## nickeline (NiAs)
LDA results
unit cell volume: 54.09 Å³
number of atoms in the cell: 4

## PbTiO3 (P4mm, #99)
LDA results
unit cell volume (Z = 1): 60.21 Å³

## SbAl3PAs3 (Pm, #6)
LDA results
volume of the unit cell: 181.8 Å³
number of formula units Z: 1

## CsCuCdS2 (Cmme, #67)
r2SCAN+rVV10 results
unit cell volume: 525.6 Å³
number of atoms in the cell: 20